DFT-HSE06 gives C₁₅H₁₉CoO (space group P-1, #2) a theoretical band-gap energy of 3.9 eV.

DFT-HSE06 predicts that plutonium magnesium nickel arsenide (PuMgNi₂As₂) (space group P-3m1, #164) has a theoretical band-gap energy of 0.0 eV.

HSEsol predicts that lithium silver aluminum sulfide (LiAgAl₂S₄) (space group I-4, #82) has a theoretical band-gap energy of 3.9 eV.

DFT-HSE06 gives Na₁.₅Li₁.₅InF₆ garnet a theoretical band-gap energy of 7.7 eV.

DFT-HSE06 gives barium platinum oxide (Ba₃PtO₄) (space group I4/mmm, #139) a theoretical band-gap energy of 3.0 eV.

DFT-HSE06 gives LaSbS (space group P4/nmm, #129) a theoretical band-gap energy of 0.0 eV.

DFT-r2SCAN predicts that the (010) surface of PbCd3S4 (space group Cm) (8.4 Å film) has a theoretical band-gap energy of 1.9 eV.

DFT-r2SCAN gives the Mg-Pt-Zn compound Mg₆PtZn (space group I4/mmm, #139) a theoretical band-gap energy of 0.0 eV.